DFT results

r2SCAN+rVV10 predicts that NaCl-type CsBr has a cell volume V (Z = 4) of 376.8 Å³.
r2SCAN+D3(BJ) predicts that WHfS4 (space group P-6m2) has a cell volume V (6 atoms) of 119.2 Å³ and a volume per atom of 19.87 Å³.
DFT-HSE06 predicts that NaLi2CuH4 (space group I-42m) has a cell volume V of 160.3 Å³ and a number of atoms in the cell of 16.
PET-OMat-S (machine-learned potential) predicts that SmTlTe2 (space group R-3m) has a cell volume V (hexagonal axes) of 436.5 Å³, a number of atoms in the cell of 12 and a volume per atom of 36.37 Å³.
PET-OMat-S (machine-learned potential) predicts that SrCaMg4Sb4 (space group P2/m) has a cell volume V of 298.5 Å³, a number of formula units Z of 1 and a volume per atom of 29.85 Å³.
DFT (LDA) predicts that ordered Sc0.5Ga0.5N (space group C2/m) has a cell volume V of 162.4 Å³ and a number of atoms in the cell of 16.
SevenNet-l3i5 (machine-learned potential) predicts that Ga4SeS3 (space group Pm) has a cell volume V of 195.4 Å³ and a number of atoms in the cell of 8.
MACE-MPA-0+D3(BJ) (machine-learned potential) gives Sr2ZrSnO6 (space group P4mm) a cell volume V (10 atoms) of 140.7 Å³ and a volume per atom of 14.07 Å³.
DFT-r2SCAN predicts that CeDyHo2N4 (space group P2/m) has a cell volume V (Z = 1) of 118.6 Å³.
DFT (LDA) predicts that LiNiBC (space group P4/nmm) has a cell volume V (8 atoms) of 83.42 Å³.
DFT-PBE predicts that Ba2ZrTiS6 (space group Pmm2) has a cell volume V of 244.2 Å³ and a number of formula units Z of 1.
PBEsol+D3 gives Si2H2Cl4 (space group P21/c) a cell volume V of 329.4 Å³ and a number of formula units Z of 2.
r2SCANh gives Sr5Ta4O15 (space group P-3c1) a cell volume V of 637.0 Å³ and a number of formula units Z of 2.
revPBE+D3(BJ) predicts that rock salt CaSe (space group Fm-3m) has a cell volume V of 201.6 Å³ and a number of atoms in the cell of 8.
SevenNet-l3i5 (machine-learned potential) predicts that HfMn4Zn (space group F-43m) has a cell volume V of 311.4 Å³ and a number of atoms in the cell of 24.
DFT (LDA) predicts that BaMn2P2 (space group I4/mmm) has a cell volume V (10 atoms) of 172.5 Å³.